Calculated properties

RuAl2 (space group I4/mmm); HSE06 with spin–orbit coupling; intrinsic carrier concentration ni at T = 300 K 4.4e+15 cm⁻³; intrinsic carrier concentration ni at T = 600 K 1.2e+18 cm⁻³; intrinsic carrier concentration ni at T = 900 K 1.1e+19 cm⁻³
Ba2CdAs2 (space group Cmc2_1); HSE06 with spin–orbit coupling; intrinsic carrier concentration ni at T = 600 K 7.1e+14 cm⁻³; intrinsic carrier concentration ni at T = 900 K 4.6e+16 cm⁻³
CaPt3O6 (space group Cmmm); r²SCAN with spin–orbit coupling (remark: The undoped crystal's own electrons and holes change the coefficient by 10 μV/K or more up to 10¹⁸ per cm³ at 300 K, up to 10²⁰ at 600 K and up to 10²⁰ at 900 K, and the second set's often at heavier doping and lower temperature too. Those values hang on the gap, and on giving electrons and holes the same relaxation time. r2SCAN usually makes a gap too narrow. HSE06 gives these bands a gap of 1.02 eV); intrinsic carrier concentration ni at T = 300 K 1.2e+18 cm⁻³; intrinsic carrier concentration ni at T = 600 K 3.5e+19 cm⁻³; intrinsic carrier concentration ni at T = 900 K 1.3e+20 cm⁻³
Ca5As4 (space group Cmce); r²SCAN with spin–orbit coupling (remark: The undoped crystal's own electrons and holes change the coefficient by 10 μV/K or more up to 10¹⁹ per cm³ at 600 K and up to 10²⁰ at 900 K, and the second set's often at heavier doping and lower temperature too. Those values, of which some even have their sign reversed, hang on the gap, and on giving electrons and holes the same relaxation time. r2SCAN usually makes a gap too narrow. HSE06 gives these bands a gap of 0.80 eV); intrinsic carrier concentration ni at T = 300 K 7.4e+15 cm⁻³; intrinsic carrier concentration ni at T = 600 K 2.2e+18 cm⁻³; intrinsic carrier concentration ni at T = 900 K 1.8e+19 cm⁻³
SrYCuTe3 (space group Cmcm); r²SCAN with spin–orbit coupling (remark: The undoped crystal's own electrons and holes change the coefficient by 10 μV/K or more up to 10¹⁹ per cm³ at 900 K, and the second set's often at heavier doping and lower temperature too. Those values hang on the gap, and on giving electrons and holes the same relaxation time. r2SCAN usually makes a gap too narrow. HSE06 gives these bands a gap of 0.97 eV); intrinsic carrier concentration ni at T = 600 K 5.6e+16 cm⁻³; intrinsic carrier concentration ni at T = 900 K 9.8e+17 cm⁻³
Ga3PTe3 (space group Cm); r²SCAN with spin–orbit coupling (remark: The undoped crystal's own electrons and holes change the coefficient by 10 μV/K or more up to 10¹⁹ per cm³ at 300 K, up to 10²⁰ at 600 K and up to 10²⁰ at 900 K, and the second set's often at heavier doping and lower temperature too. Those values, of which some even have their sign reversed, hang on the gap, and on giving electrons and holes the same relaxation time. r2SCAN usually makes a gap too narrow. HSE06 gives these bands a gap of 0.38 eV); intrinsic carrier concentration ni at T = 300 K 2e+18 cm⁻³; intrinsic carrier concentration ni at T = 600 K 1.4e+19 cm⁻³; intrinsic carrier concentration ni at T = 900 K 4e+19 cm⁻³
molybdenum sulfide selenide (MoSeS) (space group P-3m1); HSE06 with spin–orbit coupling; intrinsic carrier concentration ni at T = 900 K 8.4e+16 cm⁻³
AgBiIn4S8 (space group R3m); r²SCAN with spin–orbit coupling (remark: The undoped crystal's own electrons and holes change the coefficient by 10 μV/K or more up to 10¹⁸ per cm³ at 300 K, up to 10¹⁹ at 600 K and up to 10²⁰ at 900 K, and the second set's often at heavier doping and lower temperature too. Those values, of which some even have their sign reversed, hang on the gap, and on giving electrons and holes the same relaxation time. r2SCAN usually makes a gap too narrow. HSE06 gives these bands a gap of 0.66 eV); intrinsic carrier concentration ni at T = 300 K 4.9e+16 cm⁻³; intrinsic carrier concentration ni at T = 600 K 2.8e+18 cm⁻³; intrinsic carrier concentration ni at T = 900 K 1.3e+19 cm⁻³